r2SCAN predicts that Li2Be2AsP (P4/nmm) has a heat of formation of -0.62 eV atom⁻¹.

vdW-DF3-opt2 predicts that LiW2N4H3 (R3m) has a heat of formation of -0.61 eV atom⁻¹.

r²SCAN+D4 gives C4N4Se (C2/c) a heat of formation of 0.53 eV atom⁻¹.

r²SCAN+rVV10 gives CsAs4O6Cl (P6/mmm) a heat of formation of -1.49 eV atom⁻¹.